Formula	Symmetry	Method	Result
La₃AuC	C2/m, #12	r2SCAN meta-GGA	principal EFG component Vzz at the C site -0.66 ×10²¹ V/m²
Cs₂RbAuF₆	Fm3̄m, #225	r2SCAN meta-GGA	principal EFG component Vzz at the F site 12.7 ×10²¹ V/m²; (Vxx − Vyy)/Vzz at the F site 0.00